First-principles data

Crystal  Space group  Method  Remark  Result
orthorhombic Cu1 In1 S2  Pna21, orthorhombic  r2SCAN meta-GGA  -  F_vib including zero-point energy at 50 K 34 meV atom⁻¹; F_vib including zero-point energy at 100 K 30 meV atom⁻¹; F_vib including zero-point energy at 200 K 11 meV atom⁻¹; F_vib including zero-point energy at 298 K -19 meV atom⁻¹; F_vib including zero-point energy at 600 K -151 meV atom⁻¹; F_vib including zero-point energy at 1000 K -386 meV atom⁻¹
rhombohedral P2 Se1 Te2  R-3m, rhombohedral  rev-vdW-DF2  doubtful: the gap is so narrow that the bands may be inverted  effective mass of electrons 0.07 m₀